Calculated properties

rhombohedral Hf2 N2 Ta1 [R-3m]
functional: OFR2
unit cell volume (hexagonal axes, 15 atoms): 198.3 Å³

W3Ta2MoAl2 [Pm]
functional: PBEsol
unit cell volume (8 atoms): 125.8 Å³

Hf5RhSb2 [I4/mcm]
functional: LDA
unit cell volume (Z = 4): 630.4 Å³
volume per atom: 19.70 Å³

PtGe [P213]
functional: PW91
unit cell volume: 134.7 Å³
number of atoms in the cell: 8

orthorhombic Ag1 Au1 In2 [Pmma]
functional: PBEsol
unit cell volume: 175.3 Å³
number of atoms in the cell: 8

monoclinic La1 Li1 O4 Si1 [Cc]
functional: r2SCAN
unit cell volume: 347.8 Å³
number of formula units Z: 4

VTiC2 [P-6m2]
functional: PET-OMat-S (machine-learned potential)
unit cell volume (4 atoms): 45.53 Å³

tetragonal Cu2 O4 Si1 [I-42d]
functional: r²SCAN+D4
unit cell volume: 312.5 Å³
number of atoms in the cell: 28

triclinic Cs1 Ge1 S2 Se1 [P1]
functional: r2SCAN
unit cell volume: 330.5 Å³
number of formula units Z: 2

Pb2GeSiP4 [I-4]
functional: r2SCAN
unit cell volume (16 atoms): 371.9 Å³

tetragonal Nb2 Pd1 Pt1 [I4/mmm]
functional: PBEsol
unit cell volume (8 atoms): 126.3 Å³

UCuSb2 [P4/nmm]
functional: PBEsol
unit cell volume (8 atoms): 171.5 Å³
volume per atom: 21.43 Å³